First-principles data

According to HSEsol, Sn2Te5 in C2/m has a unit cell volume of 428.4 Å³ and a number of atoms in the cell of 14. According to r2SCAN, GaMnCu2Se4 in I-42m has a unit cell volume (Z = 2) of 353.3 Å³. At the r2SCAN level, In5PdY3 in P-62m shows a unit cell volume (Z = 1) of 216.2 Å³. At the r2SCAN+D3(BJ) level, phosphorus(V) fluoride in P6_3/mmc (remark: doubtful: two programs disagree under rVV10) shows a volume of the conventional unit cell (Z = 2) of 154.7 Å³ and a volume per atom of 12.89 Å³. At the PET-MAD-S 1.6 (machine-learned potential) level, BaHf2As2 in I4/mmm shows a unit-cell volume (Z = 2) of 255.4 Å³. At the PBEsol level, Bi4In2CuAg in P3m1 shows a unit cell volume (Z = 1) of 213.7 Å³. At the HSE06 level, cubic boron monoarsenide in F-43m shows a unit-cell volume (Z = 4) of 108.6 Å³. According to PBEsol, Ga4N3Sb in Amm2 has a cell volume V (16 atoms) of 249.5 Å³ and a volume per atom of 15.59 Å³. At the r2SCAN level, TaCrSi4 in C2/m shows a cell volume (Z = 2) of 157.4 Å³. According to PBEsol, In6Ti5 in Immm has a volume of the conventional unit cell of 425.7 Å³ and a number of formula units Z of 2. At the r2SCAN level, Mn3VTa2 in P4/mmm shows a volume of the conventional unit cell of 79.98 Å³ and a number of formula units Z of 1. At the optB88-vdW level, 2H delafossite copper(I) aluminate shows a unit cell volume of 81.27 Å³ and a number of atoms in the cell of 8. According to r2SCAN, CaPtCd2 in Pnma has a unit cell volume (16 atoms) of 358.2 Å³. At the SevenNet-l3i5+D3(BJ) (machine-learned potential) level, KRb2CsS2 in P-4m2 shows a cell volume (6 atoms) of 232.6 Å³ and a volume per atom of 38.77 Å³. At the r2SCAN level, HfY2Si in C2/m shows a unit-cell volume of 4006 Å³, a number of formula units Z of 40 and a volume per atom of 25.04 Å³. According to PBEsol, Sc4ZrSe in C2/c has a conventional cell volume (Z = 4) of 553.7 Å³. According to r2SCAN, Mo5V3 in P4/mmm has a cell volume (8 atoms) of 117.2 Å³. At the r2SCAN level, HgAu2O4 in I4_1/a shows a volume of the unit cell (28 atoms) of 372.6 Å³. According to SevenNet-l3i5 (machine-learned potential), dizirconium carbide in R-3m has a volume of the conventional unit cell (hexagonal axes) of 162.1 Å³ and a number of formula units Z of 3. According to r2SCAN, Tl2CuF4 in P21/c has a cell volume V (Z = 2) of 245.7 Å³. At the r2SCAN+rVV10 level, Sm4Cu5P7 in I-42m shows a unit cell volume of 554.2 Å³ and a number of formula units Z of 2. According to r2SCAN+D3(BJ), HfCuLiBr6 in R3 has a unit cell volume (hexagonal axes) of 723.7 Å³ and a number of formula units Z of 3. According to PBEsol, BiLaO2Te in I4mm has a volume of the unit cell (10 atoms) of 206.4 Å³. According to r2SCAN, Sc2Y2CsGeS4 in R-3m has a volume of the unit cell (hexagonal axes, 30 atoms) of 704.1 Å³ and a volume per atom of 23.47 Å³.